First-principles data

Within r2SCAN+U, 4H-BaSrMn₂O₆ is found to have an E above hull of 2 meV/atom and a volumetric mass density of 5.86 g cm⁻³.

Within r2SCAN+rVV10, triclinic C₇H₈AgN₃O₄ [P1̄] is found to have an E above hull of 460 meV/atom, a cohesion energy of 4.55 eV atom⁻¹ and a volumetric mass density of 2.30 g cm⁻³.

Within r2SCAN+rVV10, tetragonal Cs₂AsBr₅ [I4mm] is found to have an E above hull of 39 meV/atom, a cohesion energy of 2.81 eV atom⁻¹ and a volumetric mass density of 4.03 g cm⁻³.

Within r2SCAN+U, triclinic CsNp₃O₉ [P1̄] is found to have an E above hull of 0.0 meV/atom and a volumetric mass density of 7.09 g cm⁻³.

monoclinic LiNb₃O₈ (lithium triniobate) [Cm] was studied in DFT (r2SCAN), where its E above hull equals 63 meV/atom, its cohesion energy equals 6.43 eV atom⁻¹ and its volumetric mass density equals 4.30 g cm⁻³.

K2UBr2Cl4 [C2/m] was studied in r2SCAN+U, where its E above hull equals 12 meV/atom and its volumetric mass density equals 3.38 g cm⁻³.

trigonal Rb₃Zn₂MnF₉ [P3̄m1] was studied in r2SCAN+U, where its E above hull equals 0.0 meV/atom and its volumetric mass density equals 4.75 g cm⁻³.

Within r2SCAN+rVV10, triclinic C₂₈H₂₂N₈O₆ [P1̄] is found to have an E above hull of 260 meV/atom, a cohesion energy of 5.19 eV atom⁻¹ and a volumetric mass density of 1.57 g cm⁻³.

monoclinic KNa₂InCl₄ [P2/m] was studied in r2SCAN+rVV10, where its E above hull equals 57 meV/atom, its cohesion energy equals 3.24 eV atom⁻¹ and its volumetric mass density equals 2.73 g cm⁻³.

Within r2SCAN+U, K4Cu3(HAsO4)2(AsO4)2 [P21/c] is found to have an E above hull of 0.0 meV/atom and a volumetric mass density of 3.73 g cm⁻³.

monoclinic RbFe₂AuI₈ [C2/m] was studied in r2SCAN+U+rVV10, where its E above hull equals 122 meV/atom, its volumetric mass density equals 4.81 g cm⁻³ and its ΔH_f (incl. SOC) equals -0.395 eV atom⁻¹.

monoclinic Na₂TcBr₆ [P2₁/c] was studied in r2SCAN+rVV10, where its E above hull equals 0.0 meV/atom, its cohesion energy equals 3.11 eV atom⁻¹ and its volumetric mass density equals 4.24 g cm⁻³.

Within r2SCAN+U, monoclinic Ba₄CaCu₂Fe₄F₂₈ [C2] is found to have an E above hull of 48 meV/atom and a volumetric mass density of 4.49 g cm⁻³.

triclinic OsTe₂Cl₁₂ [P1̄] was studied in r2SCAN+rVV10, where its E above hull equals 2 meV/atom, its cohesion energy equals 2.72 eV atom⁻¹, its volumetric mass density equals 3.62 g cm⁻³ and its ΔH_f (incl. SOC) equals -0.758 eV atom⁻¹.

Within r2SCAN+rVV10, K3Na3CuBr8 [C2/m] is found to have an E above hull of 52 meV/atom, a cohesion energy of 3.02 eV atom⁻¹ and a volumetric mass density of 3.21 g cm⁻³.

monoclinic C₁₁H₁₂N₄ [C2/c] was studied in r2SCAN+rVV10, where its E above hull equals 228 meV/atom, its cohesion energy equals 4.88 eV atom⁻¹ and its volumetric mass density equals 1.36 g cm⁻³.